First-principles data

GaPd6Ba2P (No. 166) by r2SCAN -> K0 92 GPa
half-Heusler CoHfSb by BLYP -> K0 123 GPa
PtMoSi (No. 62) by r2SCAN -> K0 248 GPa
Pd4FeV (No. 123) by r2SCAN -> K0 173 GPa
Zr2HfScO (No. 123) by r2SCAN -> K0 122 GPa
3C-carborundum by r2SCAN -> K0 227 GPa [measured: bulk modulus = 225 GPa (β (3C), 298 K, from elastic constants)]
Pb3Sr5F (No. 140) by r2SCAN -> K0 32 GPa
GdNa3I3Br3 (No. 146) by r2SCAN+rVV10 -> K0 17 GPa
Al4Zn4Mg5 (No. 87) by r2SCAN -> K0 62 GPa
AlGa2ZnBa (No. 119) by PBEsol -> K0 58 GPa
ZrN (P63/mmc) by r2SCAN -> K0 258 GPa [measured: ZrN (cubic rocksalt, Fm-3m): bulk modulus = 249 GPa]
antifluorite dimagnesium silicide by revTPSS -> K0 56 GPa [measured: bulk modulus = 55 GPa (Voigt average from measured stiffnesses)]
BiSn4In (No. 12) by r2SCAN -> K0 34 GPa
La3AuSnSe7 (P63) by r2SCAN+rVV10 -> K0 57 GPa
Ni5ZnAl2 (Cmmm) by r2SCAN -> K0 188 GPa
HgAgSI (No. 51) by r2SCAN+rVV10 -> K0 31 GPa
rubidium auride (No. 221) by r2SCAN -> K0 16 GPa
HfV2Al3In (Fmm2) by PET-OMat-S (machine-learned potential) -> K0 119 GPa
CoZr2Ge2 (No. 12) by r2SCAN -> K0 147 GPa
Zn5Cd3Br16 (No. 10) by r2SCAN+rVV10 -> K0 24 GPa
CrFePd6 (P4/mmm) by r2SCAN -> K0 173 GPa
C10H16CaCuO10 (P-1) by r2SCAN+rVV10 -> K0 22 GPa
GdIBr (P63mc) by r2SCAN+rVV10 -> K0 23 GPa
Au6MgBa2Si (No. 166) by r2SCAN -> K0 67 GPa
GaAlPt2Ca (No. 129) by r2SCAN -> K0 119 GPa
PtCoCrV (No. 47) by r2SCAN -> K0 142 GPa
GaAu4Cu5 (No. 2) by r2SCAN -> K0 151 GPa
Be2Ge2P3Sb (No. 5), cell parameters taken from Be2Ge2P3As by r2SCAN -> K0 104 GPa
Y7Ir2S2 (Imm2) by r2SCAN -> K0 74 GPa
cupric selenite (No. 11) by r2SCAN+rVV10 -> K0 28 GPa
Ru4Zr5Hf (No. 123) by PET-OMAD-S (machine-learned potential) -> K0 149 GPa
Sn2Fe2Y2C (No. 12) by r2SCAN -> K0 90 GPa